{"formula": "Hf₂CoCuSn₂", "sg": "P4̄m2, tetragonal", "xc": "DFT-r2SCAN", "volume of the unit cell (6 atoms) [Å³]": 114.1}
{"formula": "Ru₂CoNiSi₈", "sg": "R3m, rhombohedral", "xc": "vdW-DF-C09", "volume of the unit cell (hexagonal axes) [Å³]": 506.1, "number of formula units Z": 3, "volume per atom [Å³]": 14.06}
{"formula": "V3CrMn2", "sg": "P4/mmm", "xc": "DFT-r2SCAN", "volume of the unit cell [Å³]": 76.92, "number of formula units Z": 1, "volume per atom [Å³]": 12.82}
{"formula": "In4P3Sb", "sg": "P3m1", "xc": "DFT-PBEsol", "volume of the unit cell [Å³]": 220.2, "number of formula units Z": 1}